Compound; Symmetry; Method; Result
Sc2ZrAu2; P4/mbm; r²SCAN; "energy above hull 66 meV/atom; cohesive energy 4.75 eV/atom; states at Fermi level 0.83 per eV per atom; unenhanced Sommerfeld coefficient 9.80 mJ/(mol K²); density 9.25 g/cm³; formation energy with spin-orbit coupling -0.676 eV/atom"
GaPd₂Ba; No. 59; r²SCAN; "energy above hull 0.0 meV/atom; cohesive energy 4.00 eV/atom; states at Fermi level 0.33 per eV per atom; unenhanced Sommerfeld coefficient 3.08 mJ/(mol K²); density 7.37 g/cm³"
Zn₅Mg₃; No. 65; r²SCAN; "energy above hull 132 meV/atom; cohesive energy 1.58 eV/atom; states at Fermi level 0.29 per eV per atom; unenhanced Sommerfeld coefficient 5.44 mJ/(mol K²); density 5.01 g/cm³"
Zn₃PdSc₂; No. 69; r²SCAN; "energy above hull 41 meV/atom; cohesive energy 3.29 eV/atom; states at Fermi level 0.49 per eV per atom; unenhanced Sommerfeld coefficient 6.96 mJ/(mol K²); density 6.40 g/cm³"
PdHfAs₂; No. 129; r²SCAN; "energy above hull 96 meV/atom; cohesive energy 4.73 eV/atom; states at Fermi level 0.60 per eV per atom; unenhanced Sommerfeld coefficient 5.68 mJ/(mol K²); density 10.41 g/cm³; formation energy with spin-orbit coupling -0.671 eV/atom"
ZnNi₃Ca₂As₄; No. 115; r²SCAN; "energy above hull 52 meV/atom; cohesive energy 3.80 eV/atom; states at Fermi level 0.31 per eV per atom; unenhanced Sommerfeld coefficient 7.3 mJ/(mol K²); density 6.12 g/cm³"
PtPdLaCa; No. 216; r²SCAN; "energy above hull 45 meV/atom; cohesive energy 4.88 eV/atom; states at Fermi level 0.53 per eV per atom; unenhanced Sommerfeld coefficient 5.00 mJ/(mol K²); density 8.71 g/cm³; formation energy with spin-orbit coupling -0.900 eV/atom"
InCo₂Mg₂; No. 71; r²SCAN; "energy above hull 208 meV/atom; cohesive energy 2.92 eV/atom; states at Fermi level 0.31 per eV per atom; unenhanced Sommerfeld coefficient 3.60 mJ/(mol K²); density 5.52 g/cm³"
Pt₉Ti₂Ge; No. 123; r²SCAN; "energy above hull 44 meV/atom; cohesive energy 6.06 eV/atom; states at Fermi level 0.30 per eV per atom; unenhanced Sommerfeld coefficient 8.4 mJ/(mol K²); density 17.6 g/cm³; formation energy with spin-orbit coupling -0.669 eV/atom"
Mn₂TiHf; No. 123; r²SCAN; "energy above hull 78 meV/atom; cohesive energy 4.44 eV/atom; states at Fermi level 1.12 per eV per atom; unenhanced Sommerfeld coefficient 10.56 mJ/(mol K²); density 8.53 g/cm³; formation energy with spin-orbit coupling -0.072 eV/atom"
Pd₆BaO₁₂; No. 12; r²SCAN; "energy above hull 3 meV/atom; cohesive energy 4.00 eV/atom; states at Fermi level 0.34 per eV per atom; unenhanced Sommerfeld coefficient 15.4 mJ/(mol K²); density 6.85 g/cm³"
Al₂CuMn; No. 123; r²SCAN; "energy above hull 0.0 meV/atom; cohesive energy 3.86 eV/atom; states at Fermi level 0.30 per eV per atom; unenhanced Sommerfeld coefficient 2.80 mJ/(mol K²); density 5.37 g/cm³"
Ti2CoIn; C2/m; r²SCAN; "energy above hull 84 meV/atom; cohesive energy 4.37 eV/atom; states at Fermi level 0.71 per eV per atom; unenhanced Sommerfeld coefficient 6.68 mJ/(mol K²); density 6.69 g/cm³"
SnAlCr₆; No. 148; r²SCAN; "energy above hull 163 meV/atom; cohesive energy 3.38 eV/atom; states at Fermi level 0.53 per eV per atom; unenhanced Sommerfeld coefficient 9.92 mJ/(mol K²); density 6.07 g/cm³; formation energy with spin-orbit coupling 0.092 eV/atom"
Ir₄NbY₂Ge₃; No. 115; r²SCAN; "energy above hull 56 meV/atom; cohesive energy 6.32 eV/atom; states at Fermi level 0.56 per eV per atom; unenhanced Sommerfeld coefficient 13.2 mJ/(mol K²); density 11.52 g/cm³; formation energy with spin-orbit coupling -0.835 eV/atom"
La3RhAl3Ge2; P-62m; r²SCAN; "energy above hull 55 meV/atom; cohesive energy 4.82 eV/atom; states at Fermi level 0.30 per eV per atom; unenhanced Sommerfeld coefficient 6.39 mJ/(mol K²); density 6.10 g/cm³"
Sn₂PtIrSr; No. 129; r²SCAN; "energy above hull 20 meV/atom; cohesive energy 4.90 eV/atom; states at Fermi level 0.53 per eV per atom; unenhanced Sommerfeld coefficient 6.30 mJ/(mol K²); density 10.34 g/cm³; formation energy with spin-orbit coupling -0.645 eV/atom"
Au₂Ca₂Ba; No. 36; r²SCAN; "energy above hull 49 meV/atom; cohesive energy 3.28 eV/atom; states at Fermi level 0.64 per eV per atom; unenhanced Sommerfeld coefficient 7.55 mJ/(mol K²); density 6.41 g/cm³; formation energy with spin-orbit coupling -0.682 eV/atom"
Sc6FeRu5; Immm; r²SCAN; "energy above hull 33 meV/atom; cohesive energy 5.51 eV/atom; states at Fermi level 0.59 per eV per atom; unenhanced Sommerfeld coefficient 16.7 mJ/(mol K²); density 6.99 g/cm³"
Au₃Y; No. 225; r²SCAN; "energy above hull 55 meV/atom; cohesive energy 4.30 eV/atom; states at Fermi level 0.45 per eV per atom; unenhanced Sommerfeld coefficient 4.20 mJ/(mol K²); density 14.07 g/cm³; formation energy with spin-orbit coupling -0.701 eV/atom"
LaGeSi; No. 74; r²SCAN; "energy above hull 17 meV/atom; cohesive energy 4.88 eV/atom; states at Fermi level 0.47 per eV per atom; unenhanced Sommerfeld coefficient 3.36 mJ/(mol K²); density 5.79 g/cm³"
Rh₂MgLa; No. 123; r²SCAN; "energy above hull 58 meV/atom; cohesive energy 4.71 eV/atom; states at Fermi level 0.31 per eV per atom; unenhanced Sommerfeld coefficient 2.92 mJ/(mol K²); density 8.20 g/cm³"
CuRh₂La₂; No. 15; r²SCAN; "energy above hull 64 meV/atom; cohesive energy 5.12 eV/atom; states at Fermi level 0.59 per eV per atom; unenhanced Sommerfeld coefficient 6.90 mJ/(mol K²); density 8.54 g/cm³"
Rh₅W₃; No. 38; r²SCAN; "energy above hull 55 meV/atom; cohesive energy 6.58 eV/atom; states at Fermi level 0.80 per eV per atom; unenhanced Sommerfeld coefficient 15.04 mJ/(mol K²); density 15.42 g/cm³; formation energy with spin-orbit coupling -0.182 eV/atom"